KBa4Sb3O (I4/mcm); DFT-r2SCAN; volume of the conventional unit cell (Z = 4) 1323 Å³
cubic antiperovskite Sr3GeO; r2SCAN0; volume of the conventional unit cell 127.6 Å³; number of formula units Z 1
MgSe (I4/m); r2SCAN+rVV10; volume of the conventional unit cell 489.1 Å³; number of formula units Z 8
InN (R3m); GFN1-xTB (tight binding); volume of the conventional unit cell (hexagonal axes, Z = 15) 522.5 Å³; volume per atom 17.42 Å³